compound  space group  system  method  remark  result  lab value
C8H14I2N2  Cmce, #64  -  r2SCAN+rVV10  -  formation enthalpy -0.2 eV/atom  -
YbB2O4  Pbcn, #60  -  DFT-r2SCAN  -  5d orbital population per Yb atom (occupied states) 0.8; E_F-referenced center of mass of the occupied Yb 5d partial DOS -8.18 eV; 4f orbital population per Yb atom (occupied states) 13.9; 2p orbital population per B atom (occupied states) 0.8; E_F-referenced center of mass of the occupied B 2p partial DOS -9.51 eV  -
TiTa5Al2C4  P3m1, #156  -  DFT-r2SCAN  -  a-axis length 3.097 Å; lattice parameter c 19.00 Å  -
AgCd2GaSe4  I-42m, #121  -  DFT-HSE06  -  theoretical band gap 1.4 eV  AgCd2GaSe4 (phase not stated): band gap = 1.7 eV (293 K, approximate value)
CuAgAu2  I4/mmm, #139  -  DFT-r2SCAN  -  absorptive part of the interband relative permittivity at 0.5 eV 48; absorptive part of the interband relative permittivity at 0.75 eV 18; absorptive part of the interband relative permittivity at 1 eV 13; absorptive part of the interband relative permittivity at 1.25 eV 6.0; absorptive part of the interband relative permittivity at 1.5 eV 2.7; absorptive part of the interband relative permittivity at 2 eV 3.8  -
Pd4Ag4Au  I4/mmm  -  DFT-r2SCAN  metallic, and in good metals electrons carry most of the heat  bulk modulus divided by modulus of rigidity 3.21; longitudinal wave velocity 4.09 km/s; S-wave velocity V_S 1.92 km/s; average elastic wave velocity v_m 2.16 km/s; Debye temperature T_D 254 K; minimal lattice thermal conductivity (k_min) 0.69 W/m-K  -
TaNb2Mo  I4/mmm, #139  -  DFT-r2SCAN  -  real part of the relative permittivity at 633 nm -3.0; imaginary part of the dielectric constant at a wavelength of 633 nm 20  -
La8Ir3PdTe4  R-3m, #166  -  r2SCAN+rVV10  -  N(E_F) with SOC 0.81 per eV per atom  -
SrSiP2  C2/c, #15  -  DFT-r2SCAN  -  D_calc 3.20 g/cc  -
Cu2InAlTe4  I-42m  Cu vacancy, in the growth that favours it most  r2SCAN+rVV10 with HSE06 band edges  -  formation energy for E_F in the middle of the band gap -0.10 eV  -
CoCu4Al7  Cmm2  -  DFT-r2SCAN  -  cell volume per atom 14 Å³/atom  -
SrNbVO6  P3  (10-10) surface, ending in half a plane of SrO2 over Nb, from the bulk band edges  DFT-HSE06  -  surface IP 8.0 eV  -
Cs5BiMo4O16  C2/c  Mo on Bi's site  r2SCAN with HSE06 band edges  -  zero-phonon line for hole capture in charge state 0 2.73 eV; lattice reorganization energy λ (h⁺ capture, initial q = 0) 0.75 eV; average phonon energy for hole capture in charge state 0 85 meV; lower bound on the electron–phonon coupling strength (Huang–Rhys S) for hole capture at defect charge 0 8.9; free-to-bound emission peak (radiative hole capture, initial q = 0) 1.97 eV  -
Ba2PbUO6  Fm-3m, #225  -  r2SCAN + spin-orbit coupling  The undoped crystal's own electrons and holes change the coefficient by 10 μV/K or more up to 10¹⁸ per cm³ at 900 K, and the second set's often at heavier doping and lower temperature too. Those values hang on the gap, and on giving electrons and holes the same relaxation time. r2SCAN usually makes a gap too narrow. HSE06 gives these bands a gap of 2.46 eV  Seebeck coefficient at zero doping and 600 K with 1/τ(E) ∝ DOS(E) 1000 μV/K; Seebeck coefficient at zero doping and 900 K with 1/τ(E) ∝ DOS(E) 734 μV/K  -
In3Sn3Se8  R-3m, #166  -  r2SCAN+rVV10  -  absorptive part of the interband relative permittivity at 3 eV 9.1; absorptive part of the interband relative permittivity at 5 eV 12  -
AlNb4Te4Se4  F-43m, #216  -  DFT-HSE06  -  theoretical band gap 0.9 eV  -